Calculated properties

crystal	symmetry	system	functional	remark	result	experimental value
orthorhombic BiO2 (bismuth dioxide)	Pnna	-	HSE06	-	ion-clamped dielectric constant 5.70; real part of the refractive index 2.39; Δn 0.140; optical reflectivity at photon energies below E_g 0.168; electronic polarizability α_e 6.51 Å³ per formula unit	-
tetragonal Ti3VRu8Ni4	I4/mmm	-	vdW-DF2	doubtful: it includes the strain energy of another functional's geometry	mixing energy relative to VRu2Ni and TiRu2Ni in the P4/mmm structure -1.311 meV per atom	-
C10H8Dy2N4O14S	C2/c	-	r²SCAN+rVV10	-	conduction-band effective mass along b 4.1 mₑ; m_e* (9° from [001]) 6.3 mₑ; conduction-band effective mass 9° off the bc-plane normal 24 mₑ	-
HfZr2TiCu2	P4mm	-	r2SCAN	-	number of interstitial electrons per formula unit 0.20	-
rhombohedral SnSc2Se4	R-3m	-	r²SCAN+rVV10	-	lowest optical phonon frequency at Γ (imaginary shown as negative) 49.31 cm^-1	-
MgNb2O6	C2/m	-	PBEsol	-	polycrystalline shear modulus in the Voigt-Reuss-Hill approximation 46.90 GPa; isotropic Young's modulus in the Voigt–Reuss–Hill (VRH) scheme 123.5 GPa; relative total energy (Pbcn phase taken as zero) 67.06 meV per atom; ν (Hill average) 0.316; longitudinal acoustic velocity (polycrystalline average) 6.168 km/s	-
orthorhombic SrSn2Te3	Pmc21	-	r²SCAN+rVV10	-	average volume per atom 33.5 Å3/atom	-
La4Si2I3	P-3m1	-	r²SCAN with the coupling to phonons	-	r2SCAN Sommerfeld coefficient 9.74 mJ/(mol K²)	-
Ca3Pt4Ge4	Immm	-	r2SCAN	-	average Ca Bader charge 1.46 e; average Pt Bader charge -1.09 e; average Ge Bader charge 0.00 e	-
monoclinic IrSn3S	C2/c	-	r2SCAN	-	number of electrons in occupied 5d states per Ir atom 8.1; occupied Ir 5d band center relative to the valence band maximum -3.33 eV; number of electrons in occupied 5s states per Sn atom 1.6; occupied Sn 5s band center relative to the valence band maximum -7.40 eV; number of electrons in occupied 5p states per Sn atom 2.3; occupied Sn 5p band center relative to the valence band maximum -3.71 eV	-
monoclinic K2Os3NbO12	C2	-	r2SCAN	-	net magnetic moment μ 0.00 μB per atom	-
KPb	I41/acd	-	r2SCAN	-	maximum polar-mode LO frequency ω_LO 116 cm^-1	-
PdC10N2H10Cl2	P-1	-	r²SCAN+rVV10	-	electron DOS mass m_de 12 mₑ; effective density of states at the conduction band edge at room temperature 1e+21 per cm³; energy separation to the next conduction band 0.18 eV; valence-band density-of-states effective mass 24 mₑ; 300 K effective density of valence-band states N_V 3e+21 per cm³; energy separation between the two highest valence bands 0.07 eV	-
trigonal BaBiIO6	P312	-	r2SCAN	-	calculated E_g 3.19 eV	-
ludwigite (Mg2FeO2(BO3))	-	-	r²SCAN+U shifted to the HSE06 gap	-	lowest photon energy with direct absorption coefficient α_dir ≥ 1 μm⁻¹ 3.87 eV; calculated excess of the optical onset over the energy gap 0.85 eV; lowest photon energy with direct absorption coefficient α_dir ≥ 10 μm⁻¹ 4.38 eV; direct-transition absorption coefficient α(589 nm) 0.00 per μm; ideal solar cell efficiency η (thickness L = 0.5 μm, direct absorption) 0.4 %	-
ZnAs2	P21/c	holes	HSE06 with spin–orbit coupling	-	thermoelectric power (TEP) at 600 K with doping of 1e+18 per cubic centimetre 554 uV/K; thermoelectric power (TEP) at 600 K with doping of 1e+19 per cubic centimetre 357 uV/K; thermoelectric power (TEP) at 600 K with doping of 1e+20 per cubic centimetre 170 uV/K; thermoelectric power (TEP) at 600 K with doping of 1e+21 per cubic centimetre 49 uV/K	-
rhombohedral Eu3TcO6	R-3	-	r2SCAN	-	m(Eu) 6.23 μB	-
tetragonal Y5Si3	I4/mcm	-	r2SCAN	-	calculated E_g 0.00 eV	Y5Si3 (P63/mcm): band gap = 0 eV (a metal, no gap)
Y3Ga5O12	Ia-3d	-	B3LYP	-	θ_D 574 K	Debye temperature = 585 K (garnet, from elastic constants)
triclinic C30H40FeN2S6	P-1	-	r²SCAN+rVV10	-	electron DOS mass m_de 13 mₑ; effective density of states at the conduction band edge at room temperature 1.2e+21 per cm³; energy separation to the next conduction band of the same spin 1.40 eV; absolute energy difference between the majority- and minority-spin conduction band edges 0.03 eV; m_h 22 mₑ; valence-band density-of-states effective mass 7.0 mₑ	-
tetragonal Pr2Mn2O3Se2	I4/mmm	-	r2SCAN	-	rate of change of the top mode's frequency with pressure 3.1 cm-1/GPa; Grüneisen parameter of the highest-frequency mode 0.53; minimum phonon Gruneisen parameter with a low-frequency cutoff of 50 cm-1 -1.32; bulk modulus of elasticity 79 GPa	-
tetragonal CaCdGa3	I-4m2	-	PBEsol	-	compression modulus 58 GPa	-
orthorhombic ScTiAg	Cmcm	-	r2SCAN	-	EFG V_zz (Sc) -2.28 ×10²¹ V/m²; EFG asymmetry parameter η at the Sc site 0.47; Sc NQCC (absolute value) 12.1 MHz; maximum scandium nuclear quadrupole resonance (NQR) frequency 2.54 MHz; EFG V_zz (Ti) -2.95 ×10²¹ V/m²; EFG asymmetry parameter η at the Ti site 0.20	-
rhombohedral NaSmS2	R-3m	-	HSE06	-	ion-clamped dielectric constant 4.73; real part of the refractive index 2.18; Δn 0.255; optical reflectivity at photon energies below E_g 0.137; electronic polarizability α_e 12.6 Å³ per formula unit	-
monoclinic CrNpSe4	P2/m	-	r²SCAN+rVV10	-	formation enthalpy -1.05 eV per atom	-
monoclinic Sm2SeCl4	C2/c	-	r²SCAN+rVV10	-	electron DOS mass m_de 7.7 mₑ; effective density of states at the conduction band edge at room temperature 5.4e+20 per cm³; energy separation to the next conduction band 0.00 eV; m_h 2.1 mₑ; valence-band density-of-states effective mass 6.2 mₑ; 300 K effective density of valence-band states N_V 3.9e+20 per cm³	-
cubic Ba4GeP4	P-43n	-	r²SCAN+rVV10	-	average on-site force constant of Ba 61 N/m; average on-site force constant of Ge 179 N/m; average on-site force constant of P 86 N/m	-
wurtzite-stannite Cu2CdGeS4	Pmn21	electrons	r²SCAN with spin–orbit coupling	The undoped crystal's own electrons and holes change the coefficient by 10 μV/K or more up to 10¹⁸ per cm³ at 900 K, and the second set's often at heavier doping and lower temperature too. Those values hang on the gap, and on giving electrons and holes the same relaxation time. r2SCAN usually makes a gap too narrow. HSE06 gives these bands a gap of 1.67 eV	thermoelectric power (TEP) at 600 K with doping of 1e+18 per cubic centimetre -353 uV/K; thermoelectric power (TEP) at 600 K with doping of 1e+19 per cubic centimetre -172 uV/K; thermoelectric power (TEP) at 600 K with doping of 1e+20 per cubic centimetre -59 uV/K	-
tetragonal K4NpF10	I4/m	-	HSE06	-	calculated E_g 0.20 eV	-
trigonal RbIrPoO6	P312	-	r2SCAN	-	average volume per atom 17.8 Å3/atom	-
KCaF3	Pnma	interstitial H, in the growth that favours it most	r²SCAN with HSE06 band edges	-	defect formation energy E^f for a mid-gap Fermi level 0.95 eV	-
orthorhombic Sc2Te3 (scandium(III) telluride)	Fddd	T = 600 K	r²SCAN+rVV10	-	a-axis κ_ph within one 100 nm crystallite 1.2 W/m-K; phonon thermal conductivity in the b direction inside one 100 nm grain 1.3 W/m-K; κ_L along c in a single 100 nm grain 1.2 W/m-K	-